DFT results

| Crystal | Space group | Functional | Fröhlich electron-phonon coupling parameter for holes | Hole-polaron binding energy Eb [meV] | Average energy of the polar longitudinal-optic modes [meV] |
|---|---|---|---|---|---|
| UO2Cl2 | No. 62 | r2SCAN | 3.18 | 126 | 37 |